Calculated properties

At the DFT-LDA level, rhombohedral Cd3Ge8Mg [#166] shows a unit cell volume (hexagonal axes) of 764.1 Å³ and a number of formula units Z of 3.

At the DFT (r2SCAN) level, tetragonal NbRuV [#107] shows a volume of the conventional unit cell (Z = 2) of 89.43 Å³.

According to MACE-MPA-0+D3(BJ) (machine-learned potential), berndtite (tin disulfide) [#164] has a unit cell volume (3 atoms) of 66.60 Å³ and a volume per atom of 22.20 Å³.

According to Tersoff (force field), α-cristobalite silica has a cell volume V (12 atoms) of 183.7 Å³.

At the DFT-LDA level, orthorhombic strontium thiogallate (SrGa2S4) [#70] shows a conventional cell volume (224 atoms) of 4941 Å³ and a volume per atom of 22.06 Å³.

At the DFT (r2SCAN) level, Ca2Nb2O7 [C2/m] shows a cell volume of 351.8 Å³ and a number of formula units Z of 2.

According to DFT (r2SCAN), trigonal Al4C3Mo [#164] has a volume of the unit cell of 196.8 Å³ and a number of formula units Z of 2.

At the DFT (PBEsol) level, tetragonal niobium arsenide (NbAs) [#109] shows a unit cell volume (8 atoms) of 137.5 Å³.

At the r2SCAN+D3(BJ)-ATM level, cubic AuHf3N [#221] shows a unit cell volume (5 atoms) of 83.79 Å³.

According to DFT (PBE), orthorhombic PRhY [#62] has a unit cell volume of 207.1 Å³ and a number of atoms in the cell of 12.

At the DFT (r2SCAN) level, Nb12Ge3Sb [Fm-3] shows a conventional cell volume (Z = 4) of 1114 Å³ and a volume per atom of 17.41 Å³.

According to DFT (PBE), tetragonal Pt3W [#139] has a unit cell volume (Z = 2) of 124.0 Å³ and a volume per atom of 15.50 Å³.

According to DFT (r2SCAN), cubic cesium hexafluorosilicate (Cs2SiF6) [#225] has a cell volume V (36 atoms) of 693.4 Å³.

According to r2SCAN+rVV10, tetragonal lithium chloride (LiCl) [#139] has a cell volume of 156.6 Å³, a number of formula units Z of 4 and a volume per atom of 19.58 Å³.

According to DFT (r2SCAN), orthorhombic GePtY2 [#38] has a volume of the unit cell (8 atoms) of 181.3 Å³.

At the Stillinger-Weber (force field) level, orthorhombic CdHgS2 [#33] shows a unit cell volume of 399.7 Å³ and a number of formula units Z of 4.

According to DFT (r2SCAN), orthorhombic Ni2RhZn3 [#65] has a volume of the unit cell of 291.8 Å³ and a number of atoms in the cell of 24.

At the PET-MAD-S 1.6 (machine-learned potential) level, cubic O6Ra2WZn [#225] shows a cell volume of 571.1 Å³ and a number of formula units Z of 4.

At the r2SCAN+U level, MnFeGaO4 [Imma] shows a unit cell volume (28 atoms) of 306.6 Å³.

At the hybrid DFT (HSE06) level, orthorhombic Ca2Cl5Rb [#71] shows a unit-cell volume (Z = 2) of 443.5 Å³.

At the r2SCAN+rVV10 level, BaEu7Er8Te16 [R-3m] shows a unit cell volume (hexagonal axes) of 2974 Å³ and a number of atoms in the cell of 96.

At the DFT (r2SCAN) level, tetragonal Ba2CoCuN [#123] shows a volume of the unit cell of 116.6 Å³ and a number of formula units Z of 1.

At the r2SCAN+rVV10 level, monoclinic GeS3 [#14] shows a unit cell volume of 419.2 Å³ and a number of atoms in the cell of 16.

At the DFT (PBEsol) level, tetragonal IrO4Ru [#113] shows a unit-cell volume (Z = 2) of 125.3 Å³.

According to DFT (PBE), α-calcium has a unit cell volume (4 atoms) of 168.5 Å³ and a volume per atom of 42.12 Å³.

According to PET-MAD-S 1.6 (machine-learned potential), rhombohedral cesium hexafluoroarsenate (CsAsF6) [#148] has a unit-cell volume (hexagonal axes, Z = 3) of 404.3 Å³.

According to DFT (r2SCAN), InTi3N3 [P63/mmc] has a unit-cell volume of 317.2 Å³, a number of atoms in the cell of 28 and a volume per atom of 11.33 Å³.

According to DFT (r2SCAN), tetragonal H5MgRb3 [#140] has a unit-cell volume of 765.4 Å³, a number of formula units Z of 4 and a volume per atom of 21.26 Å³.

According to DFT (PBEsol), orthorhombic AsHLi2Sr [#63] has a volume of the conventional unit cell of 335.3 Å³ and a number of atoms in the cell of 20.

At the DFT (r2SCAN) level, orthorhombic CsS [#71] shows a unit cell volume (8 atoms) of 344.5 Å³.

According to DFT (r2SCAN), rhombohedral EuN3Ni3 [#148] has a volume of the unit cell (hexagonal axes) of 1096 Å³ and a number of formula units Z of 12.

At the DFT (PBEsol) level, orthorhombic Al3GaZr2 [#69] shows a cell volume of 839.5 Å³ and a number of atoms in the cell of 48.